Calculated properties

1. Cd4SrSe2S3 (Immm): evGW0@PBEsol computed band gap Eg 1.01 eV
2. Hg3LiCs2F12 (R-3): r²SCAN magnitude of the Hg spin magnetic moment with spin-orbit coupling 0.33 μB, magnitude of the F spin magnetic moment with spin-orbit coupling 0.16 μB
3. ZrPdAuZn (F-43m): r²SCAN free-carrier plasma energy without interband screening 5.33 eV, lowest volume plasmon energy Ep 12.24 eV, fraction of incident sunlight absorbed by an opaque specimen 40 %, VLT (10 nm film) 41 %, average interband contribution to Im(ε) in the 800–2500 nm range 35
4. K/CdTe (001) stack: r²SCAN interface energy per unit area -1.96 J m-2
5. zirconium oxide (ZrO2) (P42/nmc), [100]–[001] shear strain: +4.5%: PET-OMAD-S+D3(BJ) (machine-learned potential) E_strain 3.485 meV/atom, shear stress σs 2.188 GPa
6. Al4InN2P3 (R3m): SevenNet-0 (machine-learned potential) C44 27.00 GPa, isotropic Poisson ratio (VRH) 0.348, Vickers hardness (empirical model) 4.923 GPa, isotropic aggregate VP 6.540 km s⁻¹, transverse elastic wave velocity in the polycrystal 3.157 km s⁻¹, Debye temperature from elastic constants 407.4 K
7. PtCu3Al3 (R3m): r²SCAN near-Fermi-level density of states (DOS, window half-width ≈ 0.4 eV) 0.321 states/eV per atom
8. EuAgMo2O8 (I-4): r²SCAN mh (∥ ab) 8.4 mₑ, hole effective mass along the c axis 26 mₑ
9. In5S4 (Pa-3): r2SCAN+rVV10 V/N 26.7 A^3/atom
10. Pd4La3P4 (Immm): r²SCAN second-order elastic constant C44 73.3 GPa, second-order elastic constant C55 52.8 GPa, second-order elastic constant C66 51.0 GPa
11. C10H7F3N2O2 (P21): r2SCAN+rVV10 2p orbital population per N atom (occupied states) 2.7, occupied N 2p band center relative to the valence band maximum -4.65 eV, 2p orbital population per F atom (occupied states) 5.3, occupied F 2p band center relative to the valence band maximum -5.85 eV
12. LiTl3Cr2Cl9 (P-3m1): r2SCAN+U shifted to the HSE06 gap long-wavelength limit of the optical refractive index n∞ 2.73, ion-clamped dielectric constant 7.45, n(589 nm) 1.82, birefringence in the long-wavelength limit 1.312, birefringence at a wavelength of 589 nm 0.877, E_onset (direct absorption, α = 1/μm) 0.58 eV
13. IrY4Se3 (Cmmm): r²SCAN computed band gap Eg 0.00 eV
14. chalcopyrite CuBS2 (101)/orthorhombic MgTi2O5 (110) interface: r2SCAN+rVV10 with HSE06 band edges barrier height for holes going from CuBS2 to MgTi2O5 2.79 eV, barrier height for electrons going from MgTi2O5 to CuBS2 1.08 eV
15. TmMnGe (Pnma): r²SCAN second-order elastic constant C44 77.6 GPa, second-order elastic constant C55 46.6 GPa, second-order elastic constant C66 84.0 GPa
16. K2CaSe2O6 (R-3m): r2SCAN+rVV10 enthalpy of formation -1.85 eV per atom